{"formula": "RuPdGe₂", "sg": "Pmc2₁", "xc": "PET-OMAD-S (machine-learned potential)", "cell volume V [Å³]": 120.2, "number of atoms in the cell": 8}
{"formula": "AgAuPdSn", "sg": "Pm", "xc": "DFT (PBEsol)", "cell volume V [Å³]": 138.7, "number of atoms in the cell": 8, "volume per atom [Å³]": 17.34}
{"formula": "V₂AuS₄", "sg": "Imm2", "xc": "r2SCAN+rVV10", "cell volume V [Å³]": 261.2, "number of formula units Z": 2, "volume per atom [Å³]": 18.65}
{"formula": "HgO", "sg": "P3112", "xc": "r2SCAN+rVV10", "cell volume V [Å³]": 100.6, "number of atoms in the cell": 6}
{"formula": "hexagonal potassium fluorogermanate", "sg": "P6₃mc", "xc": "DFT (r2SCAN)", "cell volume V [Å³]": 260.3, "number of formula units Z": 2}
{"formula": "Ga2TeS", "sg": "R-3m", "xc": "DFT (r2SCAN)", "cell volume V (hexagonal axes) [Å³]": 257.7, "number of formula units Z": 3}
{"formula": "Sc₃Fe₃SiAs₂", "sg": "P6̄2m", "xc": "DFT (r2SCAN)", "cell volume V [Å³]": 139.8, "number of formula units Z": 1}
{"formula": "Co₂PtAl₃", "sg": "P4/mmm", "xc": "hybrid DFT (HSE06)", "cell volume V [Å³]": 73.23, "number of formula units Z": 1}
{"formula": "FeCo₂Pd₂", "sg": "P1̄", "xc": "PET-OMat-S (machine-learned potential)", "cell volume V [Å³]": 65.12, "number of formula units Z": 1, "volume per atom [Å³]": 13.02}
{"formula": "chalcopyrite-type zinc silicon phosphide", "xc": "PET-MAD-S 1.6 (machine-learned potential)", "cell volume V [Å³]": 303.1, "number of atoms in the cell": 16, "volume per atom [Å³]": 18.94}
{"formula": "Ti₂IrSi₃", "sg": "P4/mmm", "xc": "PET-OMat-S (machine-learned potential)", "cell volume V (Z = 1) [Å³]": 85.42}
{"formula": "Bi₂ZrO₅", "sg": "Pnma", "xc": "r2SCAN+rVV10", "cell volume V (32 atoms) [Å³]": 461.4}
{"formula": "Pb₂OF₂", "sg": "C2/c", "xc": "r2SCAN+rVV10", "cell volume V (Z = 4) [Å³]": 359.6}
{"formula": "3R-zirconium dichloride", "xc": "r2SCAN+D4", "cell volume V (hexagonal axes) [Å³]": 196.7, "number of formula units Z": 3, "volume per atom [Å³]": 21.86}
{"formula": "LiZr6Zn7", "sg": "R-3", "xc": "DFT (r2SCAN)", "cell volume V (hexagonal axes, 42 atoms) [Å³]": 753.1}
{"formula": "WReS3Te", "sg": "P3m1", "xc": "rVV10", "cell volume V [Å³]": 120.3, "number of formula units Z": 1, "volume per atom [Å³]": 20.05}
{"formula": "manganese disilicide", "sg": "I4/mmm", "xc": "DFT (r2SCAN)", "cell volume V [Å³]": 69.89, "number of formula units Z": 2}
{"formula": "Ba₄Al", "sg": "I4/m", "xc": "r2SCAN+SOC", "cell volume V [Å³]": 526.2, "number of atoms in the cell": 10, "volume per atom [Å³]": 52.62}
{"formula": "HfNb2TiO8", "sg": "Cmm2", "xc": "DFT (PBEsol)", "cell volume V [Å³]": 277.8, "number of atoms in the cell": 24}
{"formula": "ordered Cd₀.₅Zn₀.₅O", "sg": "Pna2₁", "xc": "MACE-MPA-0+D3(BJ) (machine-learned potential)", "cell volume V (16 atoms) [Å³]": 226.8}
{"formula": "CsBe2F5", "sg": "P4132", "xc": "DFT (r2SCAN)", "cell volume V (32 atoms) [Å³]": 491.8}
{"formula": "Mg3(BO3)F3", "sg": "P63/m", "xc": "DFT (r2SCAN)", "cell volume V [Å³]": 207.4, "number of atoms in the cell": 20}
{"formula": "Ag₂ScNpO₆", "sg": "P2₁/c", "xc": "DFT (r2SCAN)", "cell volume V (Z = 2) [Å³]": 257.4, "volume per atom [Å³]": 12.87}
{"formula": "WCu2Ni", "sg": "Pmmm", "xc": "DFT (r2SCAN)", "cell volume V [Å³]": 49.39, "number of atoms in the cell": 4}